compound  space group  system  theory  remark  result
Na3BP2  P21/c  interstitial H, in the growth that favours it most  r2SCAN with HSE06 band edges  -  energy of defect formation with the Fermi level at the gap centre 1.10 eV
TaRu$_{16}$Si$_{15}$  P4/mmm  -  r²SCAN  -  shear modulus G 108 GPa; modulus of elasticity in tension 287 GPa
YNiAuSi$_2$  I$\bar{4}$m2  -  r²SCAN  -  C$_{abs}$/V of a small sphere in water (400–700 nm) 15 μm²/μm³; C$_{abs}$/V of a small sphere in water (700–1350 nm) 7.9 μm²/μm³
MnPdGe  Pnma  -  r²SCAN  not an altermagnet  current spin polarization along the optimal direction 0.00 %; maximal altermagnetic spin-splitting energy 0.00 eV; average altermagnetic spin splitting 0.000 eV
Pb3Sn2CdS6  C2/m  -  PET-OMAD-S (machine-learned potential)  -  G$_H$ 24.15 GPa; VRH Young's modulus 63.31 GPa; Poisson's ratio (Voigt–Reuss–Hill average) 0.311; v$_L$ (polycrystal) 3.617 km/s; transverse wave speed c$_T$ in a polycrystalline solid 1.896 km/s; θ$_D$^el 219.0 K
Gd(OH)2Br  P21/m  -  r2SCAN+rVV10  -  formation energy per atom -2.20 eV atom⁻¹
Cu2C5NH4SCl  Pc  -  HSE06  -  electronic part of the relative permittivity (ε$_{el}$) 3.73; refractive index n 1.93; birefringence δ 0.309; reflectivity below the band gap 0.101; electronic part of the polarisability (α$_{el}$) 19.7 Å³ per formula unit
C14H13NO4  Pc  -  r2SCAN+rVV10  -  elastic modulus c$_{44}$ 3.9 GPa; elastic modulus c$_{55}$ 6.2 GPa; elastic modulus c$_{66}$ 8.5 GPa; elastic modulus c$_{15}$ 1.1 GPa; elastic modulus c$_{25}$ 0.5 GPa; elastic modulus c$_{35}$ 1.1 GPa
MgHgTe$_2$  P3m1  -  HSE06  -  calculated band-gap energy 1.03 eV
CsRbO$_2$Cl  Cm  -  HSE06  -  θ$_D$^el 152.8 K
SbO(AsO$_4$)  C2/c  -  r2SCAN+SOC  -  r2SCAN E$_g$ w/ SOC 2.87 eV
Sr$_2$NiGe$_3$  Pmm2  -  r²SCAN  -  V$_{zz}$ at the Ni nucleus -1.11 ×10²¹ V/m²; Ni quadrupolar asymmetry parameter η$_Q$ 0.64; Ni quadrupolar coupling constant C$_Q$ (absolute value) 4.37 MHz; Ni NQR frequency ν$_{NQR}$ (highest line) 2.33 MHz
BaSr(SO$_4$)$_2$  P$\bar{3}$m1  -  r²SCAN  -  energy separation between the two highest valence bands 0.01 eV
NdPaN$_2$Se  I4mm  -  r²SCAN  -  m$_e$* (DOS) 2.0 mₑ; N$_C$ (300 K) 7e+19 cm^-3; splitting between the lowest and second-lowest conduction bands 0.14 eV; valence-band hole effective mass 0.81 mₑ; hole density-of-states effective mass 2.4 mₑ; effective density of states in the valence band at room temperature 9.3e+19 cm^-3
SnI$_2$O$_3$S$_2$  P3$_1$21  -  r2SCAN+D3(BJ)  -  atomic volume 25.7 Å3/atom
CaMg$_2$CrN$_4$  Pmn2$_1$  -  r2SCAN+SOC  -  intrinsic carrier density at 900 K 5.5e+15 cm^-3